Computed values

Formula & Space group & Method & Undoped Seebeck coefficient with scattering by density of states (900 K) [μV/K] \\
\hline
tetragonal La2 N6 Sr1 Ta2 & I4/mmm, no. 139 & HSE06+SOC & -72 \\